First-principles data

| crystal | space group | method | result |
|---|---|---|---|
| Ba3Bi2MnO9 | P-3m1 | r2SCAN+U | electrons per atom (filled shells, Ba 5p) 5.9; band centre from the Fermi level (filled shells, Ba 5p) -11.70 eV; electrons per atom (filled shells, Bi 6s) 1.2; band centre from the Fermi level (filled shells, Bi 6s) -9.04 eV; electrons per atom (filled shells, Bi 6p) 1.2; band centre from the Fermi level (filled shells, Bi 6p) -5.10 eV |
| La8Au2Ga | C2/m | r2SCAN | electrons per atom (filled shells, La 5d) 2.3; band centre from the Fermi level (filled shells, La 5d) -1.27 eV; electrons per atom (filled shells, La 4f) 0.1; band centre from the Fermi level (filled shells, La 4f) -1.02 eV; electrons per atom (filled shells, Au 5d) 9.4; band centre from the Fermi level (filled shells, Au 5d) -4.93 eV |
| CeHf3O8 | P1 | r2SCAN | electrons per atom (filled shells, Ce 5d) 1.4; band centre from the valence band top (filled shells, Ce 5d) -3.16 eV; electrons per atom (filled shells, Ce 4f) 0.9; band centre from the valence band top (filled shells, Ce 4f) -1.44 eV; electrons per atom (filled shells, Hf 5d) 1.6; band centre from the valence band top (filled shells, Hf 5d) -3.24 eV |
| ScZr2AgN | P4/mmm | r2SCAN | electrons per atom (filled shells, Sc 3d) 1.8; band centre from the Fermi level (filled shells, Sc 3d) -1.88 eV; electrons per atom (filled shells, Zr 4d) 2.9; band centre from the Fermi level (filled shells, Zr 4d) -1.99 eV; electrons per atom (filled shells, Ag 4d) 9.7; band centre from the Fermi level (filled shells, Ag 4d) -4.85 eV |
| NdWO4Cl | C2/m | r2SCAN | electrons per atom (filled shells, Cl 3p) 5.5; band centre from the valence band top (filled shells, Cl 3p) -0.87 eV |
| HfNi4As2 | P42/mnm | r2SCAN | electrons per atom (filled shells, As 4p) 3.8; band centre from the Fermi level (filled shells, As 4p) -5.39 eV |
| SrPt2Au10 | Fmmm | r2SCAN | electrons per atom (filled shells, Pt 5d) 9.2; band centre from the Fermi level (filled shells, Pt 5d) -2.74 eV; electrons per atom (filled shells, Au 5d) 9.8; band centre from the Fermi level (filled shells, Au 5d) -4.16 eV |
| BaSc2Sb2O | P4/mmm | r2SCAN+rVV10 | electrons per atom (filled shells, Sb 5p) 4.2; band centre from the Fermi level (filled shells, Sb 5p) -2.10 eV; electrons per atom (filled shells, O 2p) 5.0; band centre from the Fermi level (filled shells, O 2p) -5.05 eV |
| Ca2Cu3Al2 | C2/m | r2SCAN | electrons per atom (filled shells, Cu 3d) 9.8; band centre from the Fermi level (filled shells, Cu 3d) -3.29 eV; electrons per atom (filled shells, Al 3p) 3.1; band centre from the Fermi level (filled shells, Al 3p) -2.51 eV |
| LaBi3Se6 | P21/m | r2SCAN+rVV10 | electrons per atom (filled shells, La 5d) 1.8; electrons per atom (filled shells, La 4f) 0.2; band centre from the valence band top (filled shells, La 4f) -1.43 eV; electrons per atom (filled shells, Bi 6s) 2.0; band centre from the valence band top (filled shells, Bi 6s) -10.34 eV; electrons per atom (filled shells, Bi 6p) 2.3 |
| BaLa2RuO7 | P21/c | r2SCAN | electrons per atom (filled shells, Ba 5p) 5.9; band centre from the valence band top (filled shells, Ba 5p) -11.27 eV; electrons per atom (filled shells, La 5d) 1.1; band centre from the valence band top (filled shells, La 5d) -2.81 eV; electrons per atom (filled shells, La 4f) 0.2; band centre from the valence band top (filled shells, La 4f) -1.84 eV |
| C2H5AgN2O5 | P21 | r2SCAN+rVV10 | electrons per atom (filled shells, N 2p) 2.8; band centre from the valence band top (filled shells, N 2p) -8.19 eV; electrons per atom (filled shells, H 1s) 0.5; band centre from the valence band top (filled shells, H 1s) -7.07 eV |
| La7Br12Cl | R-3 | r2SCAN+rVV10 | electrons per atom (filled shells, La 5d) 1.9; band centre from the valence band top (filled shells, La 5d) -3.37 eV; electrons per atom (filled shells, La 4f) 0.2; band centre from the valence band top (filled shells, La 4f) -2.80 eV; electrons per atom (filled shells, Br 4p) 5.3; band centre from the valence band top (filled shells, Br 4p) -5.19 eV |
| BaNb2O3(AsO4)2 | R-3m | r2SCAN | electrons per atom (filled shells, As 4p) 1.2; band centre from the valence band top (filled shells, As 4p) -4.57 eV; electrons per atom (filled shells, O 2p) 4.9; band centre from the valence band top (filled shells, O 2p) -2.29 eV |
| MgPt6Sb | Fm-3m | r2SCAN | electrons per atom (filled shells, Pt 5d) 9.1; band centre from the Fermi level (filled shells, Pt 5d) -3.45 eV; electrons per atom (filled shells, Sb 5s) 1.6; band centre from the Fermi level (filled shells, Sb 5s) -10.60 eV; electrons per atom (filled shells, Sb 5p) 2.9; band centre from the Fermi level (filled shells, Sb 5p) -6.34 eV |
| AgPS2 | C2/c | r2SCAN | electrons per atom (filled shells, Ag 4d) 9.8; band centre from the valence band top (filled shells, Ag 4d) -3.27 eV; electrons per atom (filled shells, P 3p) 2.9; electrons per atom (filled shells, S 3p) 4.5; band centre from the valence band top (filled shells, S 3p) -3.45 eV |
| Ba2In6Sn3 | P-62m | r2SCAN | electrons per atom (filled shells, Sn 5s) 1.5; band centre from the Fermi level (filled shells, Sn 5s) -7.18 eV; electrons per atom (filled shells, Sn 5p) 3.0; band centre from the Fermi level (filled shells, Sn 5p) -2.57 eV |
| Zr4InSiC2 | P-6m2 | r2SCAN | electrons per atom (filled shells, Si 3p) 2.8; band centre from the Fermi level (filled shells, Si 3p) -2.61 eV; electrons per atom (filled shells, C 2p) 3.3; band centre from the Fermi level (filled shells, C 2p) -3.25 eV |
| Fe4Pd15Sn | P4/mmm | r2SCAN | electrons per atom (filled shells, Fe 3d) 6.3; band centre from the Fermi level (filled shells, Fe 3d) -4.13 eV; electrons per atom (filled shells, Pd 4d) 9.3; band centre from the Fermi level (filled shells, Pd 4d) -2.93 eV; electrons per atom (filled shells, Sn 5s) 1.4; band centre from the Fermi level (filled shells, Sn 5s) -7.75 eV |
| Sr8PtAu2 | C2/m | r2SCAN | electrons per atom (filled shells, Pt 5d) 9.6; band centre from the Fermi level (filled shells, Pt 5d) -3.15 eV; electrons per atom (filled shells, Au 5d) 9.9; band centre from the Fermi level (filled shells, Au 5d) -4.80 eV |
| Mg5Ag2In | I4/mcm | r2SCAN | electrons per atom (filled shells, Ag 4d) 9.9; band centre from the Fermi level (filled shells, Ag 4d) -5.58 eV; electrons per atom (filled shells, In 5s) 1.7; band centre from the Fermi level (filled shells, In 5s) -5.83 eV; electrons per atom (filled shells, In 5p) 3.7; band centre from the Fermi level (filled shells, In 5p) -2.49 eV |
| Au2InTe | P4/mmm | r2SCAN | electrons per atom (filled shells, Au 5d) 9.6; band centre from the Fermi level (filled shells, Au 5d) -4.64 eV; electrons per atom (filled shells, In 5s) 1.6; band centre from the Fermi level (filled shells, In 5s) -4.99 eV; electrons per atom (filled shells, In 5p) 1.8; band centre from the Fermi level (filled shells, In 5p) -3.68 eV |
| Ti3Fe2In | P4/mmm | r2SCAN | electrons per atom (filled shells, Ti 3d) 2.9; band centre from the Fermi level (filled shells, Ti 3d) -1.93 eV; electrons per atom (filled shells, Fe 3d) 6.8; band centre from the Fermi level (filled shells, Fe 3d) -2.17 eV; electrons per atom (filled shells, In 5s) 1.1; band centre from the Fermi level (filled shells, In 5s) -6.43 eV |
| Sc5Mg24 | I-43m | r2SCAN | electrons per atom (filled shells, Sc 3d) 2.1; band centre from the Fermi level (filled shells, Sc 3d) -0.94 eV |